Computed values

Q: What does r²SCAN give for the Sr-La-Rh-Sn compound Sr2LaRh4Sn3 (P-4m2)?
A: The NN Rh–Sn separation is 2.66 Å, the NN La–Rh separation is 2.79 Å and the NN Sr–Rh separation is 3.43 Å.